Calculated properties

| crystal | symmetry | functional | unit-cell volume [Å³] | number of formula units Z |
|---|---|---|---|---|
| Ac2(CN2)NCl | Cmmm, orthorhombic | r2SCAN | 561.4 | 4 |